Calculated properties

In4SnTe4 (space group Pa-3) was studied in r2SCAN+D3(BJ)-ATM, where its hole effective mass (harmonic mean over directions) equals 0.285 m_0.